- Ir2RhAl3 (Cmmm), -1% biaxial strain in the (001) plane: MACE-MPA-0 (machine-learned potential) mean atomic volume 13.5 Å³/atom
- Cs5HBr4 (I4/m): optPBE-vdW mean atomic volume 46.3 Å³/atom